Computed values

We ran PBEsol on Mn substituting for Fe in FeCo3Ga2 [P-3m1] (16.7% Mn) and found that its density of states within about 0.4 eV of the Fermi level is 0.543 states/eV per atom, its spin polarisation near the Fermi level is 7.38 %, its net spin moment of the cell is 30.03 μB and its largest spin moment on one atom is 2.865 μB.
When Ca2SF2 [I4/mmm] is calculated with HSE06, the computed band gap is 4.40 eV.
When Y5AgAl4 [P4/mmm] is calculated with r2SCAN, the elastic constant (C11) is 90.5 GPa, the elastic constant (C12) is 50.6 GPa, the elastic constant (C13) is 58.6 GPa, the elastic constant (C33) is 88.2 GPa, the elastic constant (C44) is 61.3 GPa and the elastic constant (C66) is 61.0 GPa.
We ran mBEEF on a (10-10) slab of hexagonal MgPt2Ga [No. 194] (11.0 Å film) (remark: doubtful: it includes the strain energy of another functional's geometry) and found that its surface energy is 1.65 J/m2.
We ran r2SCAN on YRhAl2 [Cmcm] and found that its wavelength (dip in reflectance) is 470 nm and its reflectance (dip in reflectance) is 46 %.
We ran r2SCAN on tetragonal Ga2AlAs3 [No. 119] (-2.4% biaxial strain in the (001) plane) and found that its energy relative to the unstrained cell is 10.79 meV/atom and its mean in-plane stress, positive in tension is -3.198 GPa.
We ran r2SCAN on cubic Ba2IrTaO6 [No. 225] and found that its electronic permittivity is 5.99, its ionic permittivity is 13.1, its refractive index is 2.45, its birefringence is 0.000, its reflectance below the gap is 0.176 and its electronic polarisability is 19.9 Å³ per formula unit.
When monoclinic Zn2Cd2Se3Te [No. 6] is calculated with PBEsol, the lowest optical phonon at the zone centre (negative if imaginary) is 21.27 cm⁻¹.
When hexagonal Nb2Fe3Al [No. 194] is calculated with r2SCAN, the permittivity at 633 nm (ε1) is -1.7 and the permittivity at 633 nm (ε2) is 26.
When a Se-on-S antisite defect in rhombohedral Cd5SeS4 [No. 160] (site 3a at 0 0 0.25, in the growth that favours it most) is calculated with r²SCAN+rVV10 with HSE06 band edges, the formation energy with Fermi level at valence band top (charge 0) is 0.03 eV.
When rhombohedral K2Hf(OH)6 [No. 148] is calculated with r²SCAN+rVV10 shifted to the HSE06 gap, the onset of direct absorption at 1 per μm is 7.21 eV, the computed onset above band gap is 0.28 eV, the onset of direct absorption at 10 per μm is 7.79 eV, the direct absorption at 589 nm is 0.00 per μm and the efficiency of an ideal solar cell 0.5 μm thick by direct absorption is 0.0 %.
We ran LDA on WSn2Se6 [P-6m2] (on the lattice of WMo2Se6) and found that its density of states within about 0.2 eV of the Fermi level is 0.247 states/eV per atom.
We ran r²SCAN+U on triclinic CaNpO2(SeO3)2 [No. 2] and found that its energy of formation is -2.11 eV/atom.
When Fr2CuAgTiS4 [C222] is calculated with r2SCAN, the lowest optical phonon at the zone centre (negative if imaginary) is 21.32 cm⁻¹, the mean electronic relative permittivity is 4.884 and the long-wavelength refractive index (mean over directions) is 2.210.
When Cs2LiGaBi2 [Ibam] is calculated with HSE06, the computed band gap is 0.79 eV.
When rhombohedral Ba6WO6F6 [No. 148] is calculated with HSE06, the computed band gap is 4.76 eV.